DFT results

Compound	Space group	Method	Result
Ru2GaP	P4/mmm	DFT (r2SCAN)	imaginary part of the interband dielectric function at 0.5 eV 21; imaginary part of the interband dielectric function at 0.75 eV 9.2; imaginary part of the interband dielectric function at 1 eV 7.3; imaginary part of the interband dielectric function at 1.25 eV 8.5; imaginary part of the interband dielectric function at 1.5 eV 11; imaginary part of the interband dielectric function at 2 eV 14
Ba2Mn(BO3)2	R-3m	r2SCAN+U and HSE06	static dielectric constant κ 13